First-principles data

ordered Cs0.5K0.5FeCl4 (space group C2/m)
functional: HSE06 hybrid DFT
theoretical min. direct gap: 3.71 eV

CaSO4·2H2O (space group C2/c)
functional: r2SCAN+rVV10
theoretical min. direct gap: 6.26 eV

V(CO3)2 (space group C2/c)
functional: HSE06 hybrid DFT
theoretical min. direct gap: 2.74 eV

NaLiCeBr6 (space group P-31c)
functional: HSE06 hybrid DFT
theoretical min. direct gap: 2.58 eV
bandgap calculated with spin–orbit coupling (SOC): 2.35 eV
theoretical lowest direct bandgap including spin-orbit interaction: 2.35 eV

Cs4ZrO4 (space group P21/c)
functional: HSE06 hybrid DFT
theoretical min. direct gap: 4.36 eV
bandgap calculated with spin–orbit coupling (SOC): 4.33 eV

tetragonal LaOF (space group P4/nmm)
functional: HSE06 hybrid DFT
theoretical min. direct gap: 6.45 eV
bandgap calculated with spin–orbit coupling (SOC): 6.36 eV

Zn2TiO4 (space group P4322)
functional: HSE06 hybrid DFT
theoretical min. direct gap: 4.16 eV
experiment: Zn2TiO4 (cubic inverse spinel, Fd-3m): optical gap = 3.56 eV (direct Tauc plot, phase assigned within multiphase powder, diffuse reflectance Tauc plot)

UP2O8Cl (space group C2/m)
functional: r2SCAN meta-GGA
theoretical min. direct gap: 1.78 eV
bandgap calculated with spin–orbit coupling (SOC): 1.48 eV